Task: estimate the GGA-PBE result for LuCoC2 (space group Amm2, no. 38).
Answer: unit cell volume 91.76 Å³ and number of formula units Z 2

Task: estimate the r2SCAN+U result for SrNiHf2O6 (space group C2/m, no. 12).
Answer: unit cell volume (20 atoms) 304.2 Å³

Q: What does r2SCAN+D3(BJ) give for KRbZnSe2 (space group Ima2)?
A: The unit cell volume is 602.4 Å³, the number of formula units Z is 4 and the volume per atom is 30.12 Å³.

Q: What does GGA-PBEsol give for ZrCrMo5P4 (space group Amm2, no. 38)?
A: The unit cell volume (22 atoms) is 315.3 Å³.

Task: estimate the PET-OMat-S (machine-learned potential) result for MoRhNi2 (space group P4/mmm, no. 123).
Answer: unit cell volume 51.06 Å³ and number of atoms in the cell 4

Q: What does PET-OMAD-S (machine-learned potential) give for BaWO3 (space group Pm-3m)?
A: The unit cell volume is 65.38 Å³, the number of atoms in the cell is 5 and the volume per atom is 13.08 Å³.

Q: What does r²SCAN give for KAsP2O7 (space group C2, no. 5)?
A: The unit cell volume is 321.0 Å³ and the number of atoms in the cell is 22.

Q: What does r2SCAN+SOC give for MgCd2Sc6In3 (space group C2/m, no. 12)?
A: The unit cell volume (Z = 2) is 532.0 Å³.

Q: What does r²SCAN give for Ga4AsP3 (space group P-43m)?
A: The unit cell volume (8 atoms) is 166.8 Å³.

Task: estimate the r²SCAN result for LiBiGe3Te5 (space group R3m).
Answer: unit cell volume (hexagonal axes, Z = 3) 857.7 Å³

Q: What does r²SCAN give for Pa2CoAl3 (space group P6_3/mmc, no. 194)?
A: The unit cell volume (12 atoms) is 218.9 Å³.

Q: What does r²SCAN give for YZn8Co15S32 (space group R-3m, no. 166)?
A: The unit cell volume (hexagonal axes) is 2710 Å³, the number of atoms in the cell is 168 and the volume per atom is 16.13 Å³.

Task: estimate the PET-MAD-S 1.6 (machine-learned potential) result for Ba2PoTe (space group P4/mmm, no. 123).
Answer: unit cell volume 179.0 Å³ and number of formula units Z 1

Q: What does GGA-PBE give for rock-salt ScSb (space group Fm-3m)?
A: The unit cell volume is 205.9 Å³ and the number of atoms in the cell is 8.

Task: estimate the r²SCAN result for LaYGa2Al2 (space group P-3m1).
Answer: unit cell volume (Z = 1) 138.2 Å³ and volume per atom 23.04 Å³

Q: What does r2SCANh give for Rb4Ge(P2S6)2 (space group C2/c, no. 15)?
A: The unit cell volume is 2389 Å³, the number of formula units Z is 4 and the volume per atom is 28.44 Å³.

Task: estimate the r2SCAN+rVV10 result for Rb2KTlCl4 (space group R3m, no. 160).
Answer: unit cell volume (hexagonal axes, Z = 3) 673.7 Å³

Q: What does r2SCAN+U give for Sr3VO5 (space group I-42d, no. 122)?
A: The unit cell volume is 2056 Å³, the number of atoms in the cell is 144 and the volume per atom is 14.28 Å³.

Q: What does PBEsol+D3(BJ) give for MgAlGaSnAs4 (space group I-4, no. 82)?
A: The unit cell volume (Z = 2) is 390.0 Å³.

Task: estimate the r²SCAN result for Sc5Al2As7 (space group C2/m, no. 12).
Answer: unit cell volume (28 atoms) 561.2 Å³

Q: What does OFR2 give for LaAuSn (space group F-43m, no. 216)?
A: The unit cell volume (12 atoms) is 327.8 Å³ and the volume per atom is 27.32 Å³.

Q: What does r2SCAN+rVV10 give for ThGeOTe2 (space group R-3m)?
A: The unit cell volume (hexagonal axes, 30 atoms) is 794.4 Å³.

Task: estimate the LAK result for MnNi (space group P4/mmm, no. 123).
Answer: unit cell volume 26.50 Å³ and number of formula units Z 1

Task: estimate the GGA-PBE result for CaF2-type cobalt disilicide.
Answer: unit cell volume 155.0 Å³ and number of atoms in the cell 12

Q: What does MACE-MPA-0 (machine-learned potential) give for Li2SO (space group P6_3mc, no. 186)?
A: The unit cell volume is 100.5 Å³ and the number of atoms in the cell is 8.

Task: estimate the GGA-PBEsol result for InNbO2S2 (space group P2_1, no. 4).
Answer: unit cell volume 188.9 Å³ and number of atoms in the cell 12

Task: estimate the r2SCAN+U result for SrLaMnSbO6 (space group Pc, no. 7).
Answer: unit cell volume 265.4 Å³, number of formula units Z 2 and volume per atom 13.27 Å³

Q: What does r2SCAN+rVV10 give for Rb2TeSe4 (space group C2/m, no. 12)?
A: The unit cell volume (14 atoms) is 446.0 Å³.

Q: What does SevenNet-l3i5 (machine-learned potential) give for LiBaBiTeO6 (space group F-43m, no. 216)?
A: The unit cell volume (Z = 4) is 525.1 Å³.

Task: estimate the SevenNet-l3i5 (machine-learned potential) result for BaMgAu2Cd (space group C2, no. 5).
Answer: unit cell volume (Z = 6) 795.5 Å³ and volume per atom 26.52 Å³

Task: estimate the BEEF-vdW result for Ti4S5Te3 (space group P3m1).
Answer: unit cell volume 288.6 Å³ and number of formula units Z 1

Q: What does GGA-PBEsol give for In2Ga2AlP5 (space group C222, no. 21) (remark: doubtful: it relaxed to a cell whose proportions differ from the given one's by over 8%)?
A: The unit cell volume is 887.1 Å³ and the number of formula units Z is 4.